First-principles data

DFT (PBEsol) predicts that La₈Bi₂AsP₃Te₂ (#12) has a formation energy from the elements of -1.5 eV/atom. TM gives SrCoMgGa₂ (#123) a formation energy from the elements of -0.2 eV/atom.